Computed values

rhombohedral Sc-Au compound Sc₄Au₃ (#166)
functional: r²SCAN+SOC
unit cell volume (hexagonal axes, Z = 3): 444.8 Å³

Sb (Pm-3m)
functional: r²SCAN
unit-cell volume (1 atom): 29.39 Å³

B2 WMo (#221)
functional: r²SCAN
cell volume V: 31.64 Å³
number of formula units Z: 1

trigonal nickel oxide NiO (#164)
functional: r²SCAN+U
unit cell volume (Z = 4): 80.80 Å³
volume per atom: 10.10 Å³

orthorhombic CdSiAs₂ (#33)
functional: r²SCAN
volume of the conventional unit cell (16 atoms): 383.7 Å³

Mo4Cr (P-1)
functional: PBEsol
unit cell volume: 72.81 Å³
number of formula units Z: 1

Ca2MgVO4 (Cmmm)
functional: r²SCAN
remark: not the ground state
unit cell volume (Z = 2): 189.1 Å³
volume per atom: 11.82 Å³

cubic perovskite SrNbO3 (Pm-3m)
functional: BLYP
volume of the unit cell (Z = 1): 69.11 Å³
volume per atom: 13.82 Å³